- CaCu2Sb2 (space group P4/nmm): r²SCAN permittivity at 633 nm (ε1) 14, permittivity at 633 nm (ε2) 8.6
- InGaS2Se (space group Cmc21), -2.25% uniaxial strain along [010]: SevenNet-0+D3(BJ) (machine-learned potential) lowest optical phonon at the zone centre (negative if imaginary) 30.48 cm⁻¹
- ordered Rb0.5Na0.5TlBr4 (space group I-4, no. 82): r2SCAN+rVV10 shifted to the HSE06 gap calculated onset above band gap 0.03 eV, onset of direct absorption at 10 per μm 3.07 eV, direct absorption at 589 nm 0.00 per μm, efficiency of an ideal solar cell 0.5 μm thick by direct absorption 10.3 %
- alpha-VO5S (space group P4/n, no. 85), (001) face, top layer O, then 4 O: r2SCAN+U+rVV10 outer atoms move out from slab middle (O) 0.06 Å